Compound	Theory	Remark	Result
MgAl2S4 on PtTeSe	r²SCAN+rVV10	-	adhesion energy 13.14 meV/Å²; vertical distance between the layers 3.487 Å; interface dipole potential step -0.175 eV
monolayer MoxW1−xTe2 (x = 0.5) stacked on monolayer BiTeI	r²SCAN+rVV10	unreliable, as it has next to no gap	adhesion energy 13.33 meV/Å²; vertical distance between the layers 3.784 Å
monolayer PtTeSe stacked on monolayer MoSTe	r²SCAN+rVV10	unreliable, as it has next to no gap	adhesion energy 16.71 meV/Å²; vertical distance between the layers 3.625 Å
monolayer In2Se3-tet stacked on monolayer PtTeS	r²SCAN+rVV10	unreliable, as it has next to no gap	adhesion energy 14.16 meV/Å²; vertical distance between the layers 3.312 Å; interface dipole potential step -0.262 eV
SnS2 on In2Se3-tet	r²SCAN+rVV10	-	adhesion energy 11.9 meV/Å²; vertical distance between the layers 3.51 Å; interface dipole potential step 0.0307 eV
monolayer InSe stacked on monolayer PbBi2Te4	r²SCAN+rVV10	-	adhesion energy 12.46 meV/Å²; vertical distance between the layers 3.565 Å
monolayer MoSe2 stacked on monolayer SnS2	r²SCAN+rVV10	-	adhesion energy 14.7 meV/Å²; vertical distance between the layers 3.46 Å; interface dipole potential step -0.0217 eV
SnSe2 on ZrNCl	r²SCAN+rVV10	-	adhesion energy 12.06 meV/Å²; vertical distance between the layers 3.458 Å; interface dipole potential step 0.056 eV
monolayer HfS2 stacked on monolayer MoxW1−xSe2 (x = 0.25)	r²SCAN+rVV10	-	adhesion energy 15.7 meV/Å²; vertical distance between the layers 3.45 Å; interface dipole potential step 0.0691 eV
MgCl2 on Bi2Se3	r²SCAN+rVV10	-	adhesion energy 10.1 meV/Å²; vertical distance between the layers 3.42 Å; interface dipole potential step -0.0975 eV
monolayer GaS stacked on monolayer ZrSSe	r²SCAN+rVV10	-	adhesion energy 13.16 meV/Å²; vertical distance between the layers 3.426 Å; interface dipole potential step -0.097 eV
SnSe on BiOI	r²SCAN+rVV10	unreliable, as it has next to no gap	adhesion energy 15.02 meV/Å²; vertical distance between the layers 3.537 Å; interface dipole potential step 0.081 eV